First-principles data

Formula  Symmetry  Functional  Lowest zone-center optical phonon frequency (negative if imaginary) [cm⁻¹]  ab-plane electron-phonon resistivity at 300 K [μΩ·cm]  Phonon-limited resistivity along the c axis at 300 K [μΩ·cm]  λ_ep  Electron mean free path at 300 K [nm]
tetragonal PtRu₂Ta  I4̄m2  DFT (PBEsol)  129.8  17.08  19.51  0.335  7.508